Calculated properties

When a substitutional Au impurity at the Zn site in Cd2ZnS3 [Imm2] is calculated with r²SCAN, against HSE06's band edges, the energy of the defect's acceptor level (E_VBM = 0) is 1.20 eV and the deepest defect level measured from the nearest band edge is 1.17 eV.
We ran r²SCAN, against HSE06's band edges on a substitutional N impurity at the Se site in BeInAl2AsSe4 [P1] and found that its energy of the defect's acceptor level (E_VBM = 0) is 0.68 eV and its deepest defect level measured from the nearest band edge is 0.68 eV.
When a substitutional Hg impurity at the Ge site in ordered Ge0.1875Si0.8125 [P1] is calculated with r²SCAN, against HSE06's band edges, the energy of the defect's acceptor level (E_VBM = 0) is 0.23 eV and the deepest defect level measured from the nearest band edge is 0.24 eV.